Computed values

## AgBr$_{5}$KSb in C2/c
r²SCAN+rVV10 results
Ag–Br nearest-neighbor distance: 2.66 Å
Sb–Br nearest-neighbor distance: 2.79 Å
K–Br nearest-neighbor distance: 3.21 Å